Simulation summary

According to DFT (r2SCAN), the niobium rhodium arsenide NbRhAs$_2$ (Pnma) has an interband part of Im ε(ω) at a photon energy of 0.5 eV of 62, an interband part of Im ε(ω) at a photon energy of 0.75 eV of 40, an interband part of Im ε(ω) at a photon energy of 1 eV of 31, an interband part of Im ε(ω) at a photon energy of 1.25 eV of 20, an interband part of Im ε(ω) at a photon energy of 1.5 eV of 18 and an interband part of Im ε(ω) at a photon energy of 2 eV of 18.
According to DFT (r2SCAN), Ti3Cu3O (Fd-3m) has an interband part of Im ε(ω) at a photon energy of 0.5 eV of 89, an interband part of Im ε(ω) at a photon energy of 0.75 eV of 60, an interband part of Im ε(ω) at a photon energy of 1 eV of 40, an interband part of Im ε(ω) at a photon energy of 1.25 eV of 31, an interband part of Im ε(ω) at a photon energy of 1.5 eV of 22 and an interband part of Im ε(ω) at a photon energy of 2 eV of 17.
According to DFT (r2SCAN), WRhPt intermetallic (I4mm) has an interband part of Im ε(ω) at a photon energy of 0.5 eV of 58, an interband part of Im ε(ω) at a photon energy of 0.75 eV of 66, an interband part of Im ε(ω) at a photon energy of 1 eV of 75, an interband part of Im ε(ω) at a photon energy of 1.25 eV of 54, an interband part of Im ε(ω) at a photon energy of 1.5 eV of 52 and an interband part of Im ε(ω) at a photon energy of 2 eV of 29.
According to DFT (r2SCAN), the yttrium rhodium iridium boride YRhIr$_2$B (P4/mmm) has an interband part of Im ε(ω) at a photon energy of 0.5 eV of 20, an interband part of Im ε(ω) at a photon energy of 0.75 eV of 21, an interband part of Im ε(ω) at a photon energy of 1 eV of 16, an interband part of Im ε(ω) at a photon energy of 1.25 eV of 19, an interband part of Im ε(ω) at a photon energy of 1.5 eV of 16 and an interband part of Im ε(ω) at a photon energy of 2 eV of 23.
According to DFT (r2SCAN), SrCu6Sn2 (P4/mmm) has an interband part of Im ε(ω) at a photon energy of 0.5 eV of 61, an interband part of Im ε(ω) at a photon energy of 0.75 eV of 43, an interband part of Im ε(ω) at a photon energy of 1 eV of 29, an interband part of Im ε(ω) at a photon energy of 1.25 eV of 21, an interband part of Im ε(ω) at a photon energy of 1.5 eV of 19 and an interband part of Im ε(ω) at a photon energy of 2 eV of 16.
According to DFT (r2SCAN), ScPdAgAl intermetallic (F$\bar{4}$3m) has an interband part of Im ε(ω) at a photon energy of 0.5 eV of 68, an interband part of Im ε(ω) at a photon energy of 0.75 eV of 32, an interband part of Im ε(ω) at a photon energy of 1 eV of 17, an interband part of Im ε(ω) at a photon energy of 1.25 eV of 35, an interband part of Im ε(ω) at a photon energy of 1.5 eV of 19 and an interband part of Im ε(ω) at a photon energy of 2 eV of 7.0.
According to DFT (r2SCAN), the scandium cobalt boride ScCo$_2$B$_2$ (I4/mmm) has an interband part of Im ε(ω) at a photon energy of 0.5 eV of 35, an interband part of Im ε(ω) at a photon energy of 0.75 eV of 27, an interband part of Im ε(ω) at a photon energy of 1 eV of 18, an interband part of Im ε(ω) at a photon energy of 1.25 eV of 19, an interband part of Im ε(ω) at a photon energy of 1.5 eV of 19 and an interband part of Im ε(ω) at a photon energy of 2 eV of 20.
At the r2SCAN+rVV10 level, SbAs$_2$ (C2/m) shows an interband part of Im ε(ω) at a photon energy of 0.5 eV of 60, an interband part of Im ε(ω) at a photon energy of 0.75 eV of 41, an interband part of Im ε(ω) at a photon energy of 1 eV of 33, an interband part of Im ε(ω) at a photon energy of 1.25 eV of 33, an interband part of Im ε(ω) at a photon energy of 1.5 eV of 32 and an interband part of Im ε(ω) at a photon energy of 2 eV of 28.
At the DFT (r2SCAN) level, Cu$_3$Zn intermetallic (Imm2) shows an interband part of Im ε(ω) at a photon energy of 0.5 eV of 31, an interband part of Im ε(ω) at a photon energy of 0.75 eV of 26, an interband part of Im ε(ω) at a photon energy of 1 eV of 21, an interband part of Im ε(ω) at a photon energy of 1.25 eV of 28, an interband part of Im ε(ω) at a photon energy of 1.5 eV of 21 and an interband part of Im ε(ω) at a photon energy of 2 eV of 8.7.
At the DFT (r2SCAN) level, Ti$_2$NbGa intermetallic (Cmcm) shows an interband part of Im ε(ω) at a photon energy of 3 eV of 18 and an interband part of Im ε(ω) at a photon energy of 5 eV of 9.3.
At the DFT (r2SCAN) level, MnPdZnGa (F-43m) shows an interband part of Im ε(ω) at a photon energy of 0.5 eV of 18, an interband part of Im ε(ω) at a photon energy of 0.75 eV of 10, an interband part of Im ε(ω) at a photon energy of 1 eV of 8.1, an interband part of Im ε(ω) at a photon energy of 1.25 eV of 7.7, an interband part of Im ε(ω) at a photon energy of 1.5 eV of 8.7 and an interband part of Im ε(ω) at a photon energy of 2 eV of 8.7.
At the DFT (r2SCAN) level, the cobalt nickel arsenide CoNiAs (P4/nmm) shows an interband part of Im ε(ω) at a photon energy of 3 eV of 11 and an interband part of Im ε(ω) at a photon energy of 5 eV of 6.9.
According to DFT (r2SCAN), LaY$_2$Cu$_2$ intermetallic (P4/mbm) has an interband part of Im ε(ω) at a photon energy of 3 eV of 7.8 and an interband part of Im ε(ω) at a photon energy of 5 eV of 6.0.
According to DFT (r2SCAN), Hf2ZrPd2 (P4/mbm) has an interband part of Im ε(ω) at a photon energy of 0.5 eV of 72, an interband part of Im ε(ω) at a photon energy of 0.75 eV of 61, an interband part of Im ε(ω) at a photon energy of 1 eV of 57, an interband part of Im ε(ω) at a photon energy of 1.25 eV of 42, an interband part of Im ε(ω) at a photon energy of 1.5 eV of 34 and an interband part of Im ε(ω) at a photon energy of 2 eV of 20.
According to DFT (r2SCAN), YScAl$_2$ intermetallic (P4/mmm) has an interband part of Im ε(ω) at a photon energy of 0.5 eV of 7.7, an interband part of Im ε(ω) at a photon energy of 0.75 eV of 12, an interband part of Im ε(ω) at a photon energy of 1 eV of 18, an interband part of Im ε(ω) at a photon energy of 1.25 eV of 26, an interband part of Im ε(ω) at a photon energy of 1.5 eV of 41 and an interband part of Im ε(ω) at a photon energy of 2 eV of 29.
According to DFT (r2SCAN), Zr$_3$TiAl$_8$ intermetallic (R3m) has an interband part of Im ε(ω) at a photon energy of 3 eV of 17 and an interband part of Im ε(ω) at a photon energy of 5 eV of 13.